| Compound | Space group | Functional | λ$_{dip}$ (reflectance) [nm] | Reflectance R(λ$_{dip}$) [%] |
|---|---|---|---|---|
| Ir$_{4}$MgGe$_{6}$ | I$\bar{4}$2m | DFT (r2SCAN) | 600 | 39 |
| Sn$_{2}$Ag$_{4}$Ca$_{3}$ | C2/m | DFT (r2SCAN) | 700 | 53 |
| BiZr$_{7}$ | Fm$\bar{3}$m | DFT (r2SCAN) | 570 | 52 |
| GaInAu$_{2}$Sr | I$\bar{4}$m2 | DFT (r2SCAN) | 400 | 41 |
| AlGaSc$_{4}$O | Cmcm | DFT (r2SCAN) | 520 | 44 |
| Rh$_{2}$La$_{2}$Sr | C2/m | DFT (r2SCAN) | 550 | 44 |
| SnSc$_{3}$N | Pm$\bar{3}$m | DFT (r2SCAN) | 570 | 31 |
| Al$_{2}$AuFe | P4/mmm | DFT (r2SCAN) | 530 | 47 |